DFT results

compound, space group, theory, "Seebeck coefficient S (undoped, DOS scattering, 900 K) [μV/K]"
Ba4P2O, Cmce, HSE06 with spin–orbit coupling, -863